Simulation summary

rhombohedral barium strontium hydride (Ba₄SrH₁₀) (space group R-3m)
functional: HSE06 hybrid DFT
theoretical Eg^dir: 3.09 eV
theoretical Eg (with SOC): 2.06 eV